First-principles data

With r2SCAN+rVV10, we obtain for CsSiHTeSe (space group Cm) an energy above the convex hull of 44 meV/atom, an E_coh of 3.25 eV atom⁻¹, a ρ of 4.02 g/cm3 and a ΔE_f with SOC of -0.624 eV atom⁻¹.
Calculations on the P6/mmm tantalum diboride (10-11)/F-43m ScNiSb (110) interface with r2SCAN+rVV10 with HSE06 band edges (remark: this method failed a lab check: a barrier's change between two metals on one substrate) yield an n-type Schottky barrier height of 0.17 eV and a p-type Schottky barrier height of 0.20 eV.
Calculations on bismuth telluride (space group Fmm2, #42) with r2SCAN + SOC (remark: The undoped crystal's own electrons and holes change the coefficient by 10 μV/K or more up to 10¹⁹ per cm³ at 300 K, up to 10²⁰ at 600 K and up to 10²⁰ at 900 K, and the second set's often at heavier doping and lower temperature too. Those values, of which some even have their sign reversed, hang on the gap, and on giving electrons and holes the same relaxation time. r2SCAN usually makes a gap too narrow. HSE06 gives these bands a gap of 0.17 eV) yield an a-axis electrical conductivity per relaxation time σ/τ of the undoped material at 300 K of 0.29 ×10¹⁸ per Ω m s, an a-axis electrical conductivity per relaxation time σ/τ of the undoped material at 600 K of 2.7 ×10¹⁸ per Ω m s, an a-axis electrical conductivity per relaxation time σ/τ of the undoped material at 900 K of 6.7 ×10¹⁸ per Ω m s, a σ_b/τ (undoped, 300 K) of 0.042 ×10¹⁸ per Ω m s, a σ_b/τ (undoped, 600 K) of 0.50 ×10¹⁸ per Ω m s and a σ_b/τ (undoped, 900 K) of 1.5 ×10¹⁸ per Ω m s.
Calculations on haydeeite (Cu3Mg(OH)6Cl2) with r2SCAN+rVV10 yield a saturation magnetic polarisation J_s of 0.18 T.
Calculations on Y3Au4 (space group R-3, #148) with r2SCAN yield an ε_1 at 633 nm of -9.7 and an imaginary dielectric function ε_2(633 nm) of 11.
With r2SCAN, we obtain for Lu2HfO4S (space group R-3m, #166) a net magnetic moment μ of 0.00 μB per atom.
Calculations on diindium pentatelluride (space group C2/m, #12) with rVV10 yield a softest optical mode frequency at q = 0 (negative if unstable) of 33.37 cm-1.
Calculations on Pd2CuIn (space group I4/mmm, #139) with r2SCAN+SOC yield a N(E) within ~0.2 eV of E_F of 0.238 states/eV per atom and an average Fermi velocity of 10.63 10⁵ m/s.
Calculations on C8HCsN4O2 (space group P-1, #2) with r2SCAN+rVV10 yield a DOS effective mass m_d* of the conduction band of 10 m0, a N_C (300 K) of 8.4e+20 cm⁻³, a splitting between the lowest and second-lowest conduction bands of 0.03 eV, a hole effective mass m_p* of 3.1 m0, a hole density-of-states effective mass of 5.4 m0 and a 300 K effective density of valence-band states N_V of 3.2e+20 cm⁻³.
Calculations on BaRh2P2 (space group I4/mmm, #139) with HISS yield a N(E) within ~0.2 eV of E_F of 0.378 states/eV per atom.
Calculations on NiZr2Te4 (space group Cm) with r2SCAN+rVV10 yield a volume per atom of 26.0 Å3/atom.
Calculations on Sc3AsSe2 (space group P-3m1, #164) with r2SCAN yield a net magnetic moment μ of 0.00 μB per atom.
Calculations on MgRhPdCu (space group F-43m, #216) with r2SCAN yield a calculated band gap of 0.00 eV.
Calculations on Ce5Sn3 (space group I4/mcm, #140) with r2SCAN yield a calculated band gap of 0.00 eV.
With PBEsol, we obtain for Ba4Sr3Ca2 (space group C2/m, #12) a Debye temperature derived from elastic moduli of 125.1 K.
With PBEsol, we obtain for the (0 1 2) surface of Sr2CuGeSi2 (space group Fmmm, #69) a surface energy σ of 0.93 J/m^2.
With r2SCAN+rVV10, we obtain for Cd5Te4Se (space group P3m1, #156) an energy above the convex hull of 14 meV/atom, an E_coh of 2.48 eV atom⁻¹, a ρ of 5.74 g/cm3 and a ΔE_f with SOC of -0.538 eV atom⁻¹.
Calculations on Ag5SbS4 (space group Cmc21) with SCAN yield a formation energy per atom of -0.15 eV atom⁻¹.
Calculations on Fm-3m VH2(111) on Fm-3m Rh2P(111) with r2SCAN+rVV10 yield an interface separation energy of 2.16 J/m^2, a shortest distance across the interface of 1.73 Å and an interfacial contact potential of -0.13 eV.
Calculations on conduction-band electrons in SrTiGeO5 (space group P2_1/c, #14) with HSE06 + SOC yield a peak relaxation-time-normalized power factor at 300 K of 8.5 ×10¹⁰ W/(m K² s), a peak relaxation-time-normalized power factor at 600 K of 21 ×10¹⁰ W/(m K² s) and a peak relaxation-time-normalized power factor at 900 K of 34 ×10¹⁰ W/(m K² s).
With r2SCAN, we obtain for CoZn2Si (space group P6_3/mmc, #194) an ε_1 at 633 nm of 8.2 and an imaginary dielectric function ε_2(633 nm) of 13.
With r2SCAN+rVV10 shifted to the HSE06 gap, we obtain for CsMgP (space group P4/nmm, #129) a refractive index in the long-wavelength limit of 2.47, a high-frequency dielectric constant of 6.09, a real refractive index (589 nm) of 2.73, a birefringence in the long-wavelength limit of 0.031, a birefringence at 589 nm of 0.095 and an energy at which direct absorption first reaches 1 per micrometre of 2.21 eV.
Calculations on NaAg4Cl5 (space group I4/mmm, #139) (+1.5% uniaxial strain along [001]) with GFN1-xTB (tight binding) (remark: without LO-TO splitting) yield a highest-frequency Γ mode without LO–TO splitting of 221 cm-1.
Calculations on Sr3Ga8 (space group Immm, #71) with r2SCAN yield a CIE L* of 78, a CIELAB a* of 3, a CIELAB b* (+ yellow, − blue) of 1 and a C* (CIELAB color) of 3.
With r2SCAN, we obtain for Heusler Ru2TiSi (at 300 K) a frequency at 50% cumulative lattice thermal conductivity for 100 nm grains of 176 cm-1 and a frequency at 90% cumulative lattice thermal conductivity for 100 nm grains of 281 cm-1.
Calculations on BaAuBi (space group P6_3/mmc, #194) with r2SCAN+rVV10 yield a DOS at E_F with SOC of 0.04 per eV per atom.
With r2SCAN, we obtain for Ca2ZnPN (space group P2_1/m, #11) a calculated smallest direct gap of 1.64 eV.
Calculations on AuInS2 (space group R-3m, #166) (+1% uniaxial strain along [0001]) with r2SCAN yield an E(ε) − E(0) of 1.490 meV/atom and a uniaxial stress (tension positive) of 2.003 GPa.
With r2SCAN+rVV10, we obtain for Ga4GeSe7 (space group Pc, #7) an energy separation between the two highest valence bands of 0.00 eV.
With r2SCAN, we obtain for potassium tellurite (space group P-3, #147) a bulk modulus divided by modulus of rigidity of 1.83, a longitudinal wave speed c_L of 3.68 km/s, a transverse elastic wave velocity v_t of 2.07 km/s, a Debye-averaged speed of sound of 2.30 km/s, a Debye temp. of 252 K and a κ_ph,min of 0.59 W m⁻¹ K⁻¹.
With r2SCAN, we obtain for Nb3W2Mo2 (space group R-3m, #166) a volume per atom of 16.6 Å3/atom.
Calculations on LiSrAs (space group P4/nmm, #129) (on the lattice of LiSrP) with DD-r2SCANH yield a calculated smallest direct gap of 1.414 eV.